Computed values

formula & space group & system & theory & remark & result \\
\hline
Zr-Si-Ta-O glass (cation ratio Zr:Si:Ta = 61:20:19) & - & - & r²SCAN with HSE06's shift & a learned potential made the glass & calculated Tauc bandgap E$_g$ 5.196 eV; refractive index at a wavelength of 633 nm 2.002 \\
I4/mmm Pt2Si(112) on I4mm Pb2ZrTiO6(100) [perovskite (110)] & - & - & r²SCAN+rVV10 & - & d$_{min}$ (film–substrate) 1.65 Å \\
Ba2SbO4 & I4/mmm & - & r2SCAN & - & magnitude of C$_Q$(Sb) 86.2 MHz; highest ν$_{NQR}$(Sb) 25.9 MHz \\
hexagonal Rh$_3$Sc$_2$Si & P6$_3$/mmc & - & r2SCAN & - & mean Sc Bader volume 10.8 Å^3; mean Rh Bader volume 19.8 Å^3; mean Si Bader volume 12.7 Å^3 \\
monoclinic Bi$_2$SnIn$_2$ & C2/m & +1% (100) biaxial strain & r²SCAN+SOC & doubtful & density of states within about 0.2 eV of the Fermi energy 0.449 states/eV per atom \\
monoclinic TaGaSr$_2$O$_6$ & C2/m & temp. 600 K & r2SCAN & - & κ$_{ph}$ ∥ a 2.5 W m-1 K-1; κ$_L$ along b 2.6 W m-1 K-1; κ$_L$ along c 2.8 W m-1 K-1 \\
monoclinic SrEuCN$_2$Br$_2$ & Cm & - & r2SCAN & - & absolute difference between majority- and minority-spin VBM energies 3.26 eV; opposite-spin conduction band edge above the CBM 0.19 eV \\
orthorhombic FeAl$_6$(100)/cubic Y$_2$O$_3$(110) junction & - & - & r²SCAN+rVV10 & this method failed a lab check: work of separation & work of separation per unit area 1.42 J/m² \\
monoclinic ordered Ga$_{0.75}$Al$_{0.25}$N & Pm & - & HSE06 & - & mean atomic volume 11.1 Å^3/atom \\
Pnma BeAl2O4(100) on I4/mmm Bi2O2Te(112) & - & - & r²SCAN+rVV10 & - & work of separation per unit area 1.27 J/m²; d$_{min}$ (film–substrate) 1.81 Å; interface dipole Δ 0.48 eV \\
Al5BNP3As2 & Pm & +2% biaxial strain in the (100) plane, other dimensions held & TM & doubtful: the gap is so narrow that the bands may be crossed or inverted & calculated E$_{gap}$ 0.13 eV \\
Mg3Al2Se6 & R3 & - & r²SCAN+rVV10 & - & ρ$_{calc}$ 3.48 g/cm^3; formation energy with respect to competing phases 49 meV per atom; cohesive energy 3.87 eV/atom \\
hexagonal Bi$_2$In$_6$Co & P-62m & - & r²SCAN+rVV10 & - & unscreened plasma frequency 3.76 eV; root-mean-square Fermi velocity 5.16 ×10⁵ m/s; ρ$_{0λ}$ product 19.3 ×10⁻¹⁶ Ω m²; ħω_p,min 3.53 eV; highest plasma frequency ω$_p$ in any direction 4.18 eV; figure of merit ρλ along the optimal transport axis 16.4 ×10⁻¹⁶ Ω m² \\
hexagonal Fe$_4$TbB & P6/mmm & - & r2SCAN & - & bulk modulus B$_0$ 151 GPa \\
β-Nb$_2$C & - & - & LDA & - & density of states within about 0.2 eV of the Fermi energy 0.470 states/eV per atom \\
orthorhombic MgLa$_3$N & Cmmm & - & r²SCAN+rVV10 & - & lightness (L*) 80; a* (CIELAB colour) 1; b* value 6; CIELAB chroma 6 \\
amorphous Hf2Si2O5N2 & - & interstitial C, mean over sites & r2SCAN & the same calculation in HSE06 failed its lab check in oxides; a learned potential made the glass & (2+/0) level relative to the valence band maximum 1.65 eV; (+/-) level relative to the valence band maximum 1.77 eV; (0/2-) level relative to the valence band maximum 2.03 eV; (2+/2-) level relative to the valence band maximum 1.84 eV \\
monoclinic Sc$_2$GeO$_5$ & C2/c & under uniaxial strain of +2% in the [010] direction & PBEsol & doubtful & harmonic average of the effective mass of holes over crystal directions 2.647 mₑ \\
orthorhombic TaLiO$_3$ & Pnma & hole carriers & HSE06+SOC & - & Seebeck coefficient (1e+18 cm⁻³ doping, 300 K) 701 μV/K; Seebeck coefficient (1e+19 cm⁻³ doping, 300 K) 503 μV/K; Seebeck coefficient (1e+20 cm⁻³ doping, 300 K) 310 μV/K; Seebeck coefficient (1e+21 cm⁻³ doping, 300 K) 146 μV/K \\
orthorhombic RhNi$_3$Zr$_4$ (001) & Pmm2 & spin polarization neglected & r2SCAN & - & surface energy 1.61 J/m² \\
hexagonal Sc$_2$Y$_6$La & P-62m & - & r2SCAN & - & d$_{NN}$(Y–Sc) 3.32 Å; d$_{NN}$(La–La) 3.53 Å; d$_{NN}$(Y–Y) 3.53 Å \\
cubic BaO(100)/rhombohedral CaCN$_2$(01-12) junction & - & - & r²SCAN+rVV10 & - & work of separation per unit area 0.500 J/m²; d$_{min}$ (film–substrate) 2.30 Å; interface dipole Δ -0.753 eV \\
monoclinic LaBrCl$_2$ & P2$_1$/m & - & r²SCAN+rVV10 & - & main component V$_{zz}$ of the EFG tensor at La -2.99 ×10²¹ V/m²; asymmetry parameter of the electric field gradient at La 0.74; magnitude of C$_Q$(La) 14.9 MHz; highest ν$_{NQR}$(La) 3.01 MHz; main component V$_{zz}$ of the EFG tensor at Br -6.87 ×10²¹ V/m²; asymmetry parameter of the electric field gradient at Br 0.68 \\
tetragonal CdRuSc$_2$ & P4/mmm & - & r²SCAN with the coupling to phonons & - & r2SCAN electronic specific heat coefficient γ, including any spin-orbit correction 5.94 mJ/(mol K²) \\
tetragonal Ga$_3$Tb$_5$ & I4/mcm & - & r2SCAN & - & Tb 5d partial density of states at the Fermi level per eV per Tb atom 0.88; Ga 4s partial density of states at the Fermi level per eV per Ga atom 0.023; Ga 4p partial density of states at the Fermi level per eV per Ga atom 0.33 \\
monoclinic P$_3$O$_7$ & Cc & - & r²SCAN+rVV10 & - & ρ$_{calc}$ 2.65 g/cm^3; formation energy with respect to competing phases 32 meV per atom; cohesive energy 5.15 eV/atom \\
MgZr2O5 & C2/c & - & HSE06 & - & calculated E$_{gap}$ 5.89 eV \\
Ti3NbC & C2/m & - & r2SCAN & - & unscreened Drude plasma frequency ħω_p 2.65 eV; minimum unscreened plasma energy over polarizations 2.44 eV; lowest plasmon energy 20.09 eV; total solar absorptance of an opaque surface 41 %; T$_{vis}$ of a 10 nm film 23 %; width of the hyperbolic region 0.00 eV \\
CsRbMg$_2$Sb$_2$ & P4mm & - & r2SCAN & - & unit-cell edge length a 4.916 Å; cell length c 8.844 Å \\
rhombohedral Pt$_2$CaSr$_7$O$_{12}$ & R32 & - & r2SCAN & - & shear modulus 58.9 GPa; Young's modulus 150 GPa; Poisson ratio 0.27; ρ$_{calc}$ 6.39 g/cm^3; bulk modulus 108 GPa; Ranganathan–Ostoja-Starzewski anisotropy index 0.21 \\
Sc2AuZn16 & R3m & - & r2SCAN & - & average Sc Bader charge 1.54 e; average Au Bader charge -1.00 e; average Zn Bader charge -0.13 e \\
2H-CoBaO$_3$ & - & - & r²SCAN+U & - & T$_{MF}$ 146 K; paramagnetic Curie–Weiss temperature 146 K; magnon band width 134 meV \\